DFT-PBEsol run on Mn2NiSn (space group F-43m) (remark: not the ground state; doubtful: the cells may be in different spin or electronic states, so their differences needn't come from the stated change) finished: frequency of the lowest Γ-point optical mode (negative values denote imaginary frequencies) = 178.1 cm-1
r2SCAN+rVV10 run on cesium iron zirconium selenide (CsFeZrSe3) (space group P2_1/m) finished: me*[010] = 0.35 m_e, electron effective mass along [100] = 8.6 m_e
DFT-HSE06 run on VF4 (vanadium tetrafluoride) (space group P2_1/c) finished: high-frequency relative permittivity = 2.60, optical index n = 1.61, Δn = 0.033, reflectance in the transparent region below the gap = 0.055, αe = 5.01 Å³ per formula unit
DFT-r2SCAN run on In4Sb2S9 (space group P-3c1) (remark: without LO-TO splitting) finished: highest phonon wavenumber at q = 0 (without LO–TO splitting) = 316 cm-1